First-principles data

Q: What does r2SCAN+U give for Rb5Pu2F12 in #12?
A: The shortest Pu–F bond length is 2.26 Å and the shortest Rb–F bond length is 2.73 Å.